Simulation summary

At the r2SCAN level, tetragonal Hf2 Ru1 Zn1 in No. 123 shows a mean density of states in a window of roughly ±0.2 eV centred on E_F of 0.299 states/eV per atom, an average electron speed at the Fermi level of 4.007 10⁵ m/s, a Drude plasma energy ħω_p averaged over directions of 3.015 eV, a bare in-plane plasma frequency ω_p,ab of 2.880 eV, an intraband plasma energy for polarisation parallel to the c axis of 3.269 eV and an orientationally averaged ρλ figure of merit of 27.98 10⁻¹⁶ Ω m².

At the r2SCAN level, orthorhombic In5 Ti3 in No. 65 shows a mean density of states in a window of roughly ±0.2 eV centred on E_F of 0.593 states/eV per atom, a VRH shear modulus G of 51.42 GPa, a Young's modulus E in the Hill approximation of 130.3 GPa, a ν_VRH of 0.267, an aggregate compressional wave velocity V_P of 4.652 km s⁻¹ and a polycrystalline transverse sound velocity of 2.622 km s⁻¹.

According to mBEEF, the (110) cubic In1 Sn1 Sr2 surface in No. 225 (11.3 Å film) (remark: doubtful) has a mean density of states in a window of roughly ±0.2 eV centred on E_F of 0.619 states/eV per atom.

According to LDA, MoSi2-type Au₂Al has a mean density of states in a window of roughly ±0.2 eV centred on E_F of 0.238 states/eV per atom and an average electron speed at the Fermi level of 11.57 10⁵ m/s.